First-principles data

Calculations on TaCrSr2O6 in P4/mbm with PBEsol+U (remark: not the ground state) yield a net magnetic moment of 3.0 μB per formula unit.
Calculations on RhZrSc4 in P4/mmm with DFT-r2SCAN yield a net magnetic moment of 0.00 μB per formula unit.
With DFT-PBE, we obtain for Pt10Li5K2 in Amm2 a net magnetic moment of 0.00 μB per formula unit.
Calculations on TiMg3BaN4 in Cm with DFT-r2SCAN yield a net magnetic moment of 0.00 μB per formula unit.
With r²SCAN+rVV10, we obtain for SnCu2 in P4/nmm a net magnetic moment of 0.00 μB per formula unit.
Calculations on MgSm2Si2 in P4/mbm with DFT-r2SCAN (remark: 4f moments left out) yield a net magnetic moment of 0.00 μB per formula unit.
With DFT-r2SCAN, we obtain for GaFe6Ge in Fm-3m a net magnetic moment of 15.0 μB per formula unit.
Calculations on rubidium iron tetrafluoride in R3m with DFT-r2SCAN yield a net magnetic moment of 1.67 μB per formula unit.
With DFT-HSE06, we obtain for Pd9MnTa2 in P4/mmm (remark: other calculations of this phase find no net moment) a net magnetic moment of 5.10 μB per formula unit.
With DFT-r2SCAN, we obtain for sodium perchlorate in Pnma a net magnetic moment of 0.00 μB per formula unit.
With DFT-r2SCAN, we obtain for Al2Cu2Ca in I4/mmm a net magnetic moment of 0.00 μB per formula unit.
With DFT-r2SCAN, we obtain for Pd9FeNb2 in P4/mmm a net magnetic moment of 0.00 μB per formula unit.
With DFT-r2SCAN, we obtain for CsSb3O8 in C2/c a net magnetic moment of 0.00 μB per formula unit.
Calculations on Y2CaO4 in Fd-3m with DFT-r2SCAN yield a net magnetic moment of 0.00 μB per formula unit.
With DFT-HSE06, we obtain for CuNa2Sb in Cmcm a net magnetic moment of 0.00 μB per formula unit.
With DFT-r2SCAN, we obtain for OsNi2Ta in Pmmn a net magnetic moment of 0.00 μB per formula unit.